LDA gives Pt4Co2Pd2Fe (Cm, no. 8) (remark: another spin order may be lower) a total spin moment of 8.52 μB per formula unit.
LDA gives MnS2 (Pa-3) (remark: other calculations of this phase find no net moment) a total moment μ_tot of 1.00 μB per formula unit.